Calculated properties

According to r2SCAN + spin-orbit coupling, Sn₂Sb₂Te₄S (No. 164) (remark: The undoped crystal's own electrons and holes change the coefficient by 10 μV/K or more up to 10¹⁸ per cm³ at 300 K, up to 10¹⁹ at 600 K and up to 10²⁰ at 900 K, and the second set's often at heavier doping and lower temperature too. Those values hang on the gap, and on giving electrons and holes the same relaxation time. r2SCAN usually makes a gap too narrow. HSE06 gives these bands a gap of 0.11 eV) has an intrinsic σ/τ at 600 K of 0.89 ×10¹⁸ per Ω m s.

At the BEEF-vdW level, selenium substituting for tellurium (SeTe) in Pd₂MnTe₄ (No. 141) (substituted fraction x = 1/16) (remark: doubtful: it includes the strain energy of another functional's geometry) shows an energy of substitution of -0.10 eV.